Computed values

PET-OMat-S (machine-learned potential) gives Ti3TaAl8 (space group No. 44) a cell volume of 383.7 Å³, a number of formula units Z of 2 and a volume per atom of 15.99 Å³.
r²SCAN+rVV10 gives RbNaTaNCl4 (space group No. 40) a cell volume of 783.4 Å³ and a number of formula units Z of 4.